Compound	Symmetry	Theory	Result
Mg2CdSeTe2	C222	PBEsol	cell volume 331.3 Å³; number of atoms in the cell 12
CaScSb	P4/nmm	PBEsol	unit cell volume (6 atoms) 158.2 Å³